Calculations on potassium tetrafluoroberyllate [Fd$\bar{3}$m, No. 227] with r²SCAN yield a mass density of 2.67 g/cm3, an E$_{compound}$ − E$_{competing}$ phases of 159 meV atom⁻¹ and a cohesion energy of 4.45 eV per atom. Calculations on La$_4$Ge$_3$S$_{12}$ [R3c, No. 161] with r²SCAN+rVV10 yield a mass density of 4.34 g/cm3, an E$_{compound}$ − E$_{competing}$ phases of -5 meV atom⁻¹ and a cohesion energy of 5.05 eV per atom. Measurements on it find a density of 4.29 g/cm³ (Ge3La4S12 type, directly measured density). With r²SCAN, we obtain for FeNb$_4$Si [P4/mcc, No. 124] a mass density of 7.79 g/cm3, an E$_{compound}$ − E$_{competing}$ phases of 79 meV atom⁻¹, a cohesion energy of 6.10 eV per atom and a total density of states (TDOS) at E$_F$ of 0.91 per eV per atom. Calculations on TlKTe [P6$_3$/mmc, No. 194] with r²SCAN yield a mass density of 5.75 g/cm3 and a cohesion energy of 2.50 eV per atom. Calculations on cubic RbCdF3 [Pm-3m] with r²SCAN yield a mass density of 4.92 g/cm3, an E$_{compound}$ − E$_{competing}$ phases of -13 meV atom⁻¹ and a cohesion energy of 3.60 eV per atom. When it is measured, the density is 4.971 g/cm³ (perovskite (cubic), 298 K, X-ray). Calculations on zirconia [I4/mmm, No. 139] with GGA-PBE yield a mass density of 6.86 g/cm3, an E$_{compound}$ − E$_{competing}$ phases of 902 meV atom⁻¹, a cohesion energy of 6.67 eV per atom and a total density of states (TDOS) at E$_F$ of 0.31 per eV per atom. Measurements on ZrO2 (phase not stated) find a density of 6.1 g/cm³ (ceramic, hot isostatically pressed) and a cohesive energy of 7.573 eV per atom (heats of formation). Calculations on CdKAs [P4/nmm, No. 129] with GGA-PBEsol yield a mass density of 4.670 g/cm3, an avg. NN distance r$_{NN}$ of 2.988 angstrom, a unit cell dimension a of 4.519 angstrom, a lattice constant c of 7.885 angstrom and an As-site bond length averaged over the 4 nearest neighbours of 2.791 angstrom. With r²SCAN+rVV10, we obtain for IrMg$_2$Lu$_2$ [I4/mmm, No. 139] a mass density of 8.83 g/cm3, an E$_{compound}$ − E$_{competing}$ phases of 40 meV atom⁻¹, a cohesion energy of 4.54 eV per atom and a total density of states (TDOS) at E$_F$ of 0.46 per eV per atom.